CdO11V4 [C2/m] was studied in DFT (r2SCAN), where its cell volume V (Z = 2) equals 442.6 Å³. Within r2SCAN+rVV10, ordered GaSb0.125As0.875 [F-43m] is found to have a cell volume V (64 atoms) of 1487 Å³ and a volume per atom of 23.23 Å³. CoScSn [Pnma] was studied in DFT (r2SCAN), where its cell volume V (Z = 4) equals 222.4 Å³ and its volume per atom equals 18.53 Å³. Within DFT-PBEsol, C3GeSn2 [P3m1] is found to have a cell volume V of 175.1 Å³, a number of atoms in the cell of 12 and a volume per atom of 14.59 Å³. anatase-type zirconium oxide was studied in PET-OMAD-S (machine-learned potential), where its cell volume V equals 169.9 Å³ and its number of formula units Z equals 4. Cu2GaInTe4 [I-4] was studied in r2SCAN+rVV10, where its cell volume V equals 453.4 Å³ and its number of formula units Z equals 2. NiRh5Ga4 [P4/mmm] was studied in DFT (r2SCAN), where its cell volume V (10 atoms) equals 133.1 Å³. Within PET-MAD-S 1.6 (machine-learned potential), Al2Ga2N3Sb [R3m] is found to have a cell volume V (hexagonal axes, Z = 3) of 355.0 Å³. Within DFT (LDA), Ge3SeTe2 [P-3m1] is found to have a cell volume V of 142.9 Å³, a number of formula units Z of 1 and a volume per atom of 23.81 Å³. Within DFT (r2SCAN), S5SeZn6 [C2] is found to have a cell volume V of 481.5 Å³, a number of atoms in the cell of 24 and a volume per atom of 20.06 Å³. Within DFT (r2SCAN), Ag2NpS6Sc2 [C2/m] is found to have a cell volume V of 487.7 Å³, a number of formula units Z of 2 and a volume per atom of 22.17 Å³. LuTaO4 [P2/c] was studied in hybrid DFT (HSE06), where its cell volume V (Z = 2) equals 148.4 Å³ and its volume per atom equals 12.37 Å³. Within DFT-PBE, SnGeO4 [P-421m] is found to have a cell volume V of 133.8 Å³ and a number of formula units Z of 2. BaSr5S2Se4 [C2/m] was studied in r2SCAN+D3(BJ)+SOC, where its cell volume V equals 723.9 Å³ and its number of atoms in the cell equals 24. Within DFT (r2SCAN), gallium orthovanadate (GaVO4) [I-4] is found to have a cell volume V (Z = 2) of 233.2 Å³ and a volume per atom of 19.43 Å³. AlI2Pd3Ti2 [I-4m2] was studied in DFT (LDA), where its cell volume V (16 atoms) equals 319.6 Å³ and its volume per atom equals 19.97 Å³. Within DFT (r2SCAN), epsilon-Hf3N2 is found to have a cell volume V (hexagonal axes, Z = 3) of 207.9 Å³. Ba2ThAg2Se5 [C2/m] was studied in DFT (r2SCAN), where its cell volume V (20 atoms) equals 584.1 Å³ and its volume per atom equals 29.21 Å³. BaCaO6Ti2 [Pmc2_1] was studied in r2SCAN+rVV10, where its cell volume V equals 241.6 Å³ and its number of formula units Z equals 2. Within PET-OMat-S (machine-learned potential), tetrataenite (FeNi) is found to have a cell volume V (2 atoms) of 22.39 Å³. manganese disulphide (MnS2) [Pa-3] was studied in rev-vdW-DF2, where its cell volume V (Z = 4) equals 166.0 Å³ and its volume per atom equals 13.84 Å³. Within DFT (r2SCAN), Na2AgI4 [P-1] is found to have a cell volume V of 244.1 Å³ and a number of formula units Z of 1. InMn [P6/mmm] was studied in HSE12, where its cell volume V equals 139.4 Å³ and its number of atoms in the cell equals 6. Within PW91, As2GaIn [P3m1] is found to have a cell volume V of 213.3 Å³, a number of formula units Z of 2 and a volume per atom of 26.66 Å³.